First-principles data

| Formula | Theory | Remark | Result |
|---|---|---|---|
| cubic ZnSe (100) grown on cubic KMgF3 (100) | r2SCAN+rVV10 | - | work of separation 0.63 J/m²; shortest distance across 2.07 Å; interface dipole 0.39 eV |
| P-6m2 WN(10-10) on Fdd2 Sr3P4(110) | r2SCAN+rVV10 | this method failed a lab check: work of separation | work of separation 1.06 J/m² |
| cubic Li2S (111) grown on hexagonal MnTe (0001) | r2SCAN+rVV10 | - | work of separation 0.190 J/m²; shortest distance across 3.26 Å; interface dipole -0.162 eV |
| α2-Ti3Al (0001) grown on body-centered tetragonal In (101) | r2SCAN+rVV10 | - | work of separation 2.45 J/m²; shortest distance across 2.64 Å; contact potential 0.40 eV |